Calculated properties

| crystal | symmetry | case | functional | remark | result |
|---|---|---|---|---|---|
| K₂Hg₂Te₂S | C2/m | - | r²SCAN+rVV10 shifted to the HSE06 gap | - | calculated offset of the absorption onset above the band gap 0.24 eV; absorption threshold for vertical transitions at α = 10 μm⁻¹ 1.79 eV; direct absorption coefficient at 589 nm 17 per μm; photovoltaic efficiency limit of a 0.5 μm film from direct optical transitions 25.3 % |
| Ba₃GeS₅ | Pnma | CB electrons | HSE06 + spin-orbit coupling | - | 600 K Seebeck coefficient when doped to 1e+18 carriers per cubic centimeter -632 μV/K; 600 K Seebeck coefficient when doped to 1e+19 carriers per cubic centimeter -434 μV/K; 600 K Seebeck coefficient when doped to 1e+20 carriers per cubic centimeter -241 μV/K; 600 K Seebeck coefficient when doped to 1e+21 carriers per cubic centimeter -74 μV/K |
| RhCo₂Al₃ (110) surface | P4/mmm | 6.1 Å slab | DFT (PBEsol) | doubtful | maximum local spin moment 0.000 μB; degree of spin polarisation around E_F -16.14 % |
| LaAl₃O₆ | C2/c | - | DFT (r2SCAN) | - | m_h* (11° from a) 1.8 mₑ; effective hole mass along a direction tilted 11° from the normal to the a–b plane 2.9 mₑ; hole effective mass along the b axis 11 mₑ |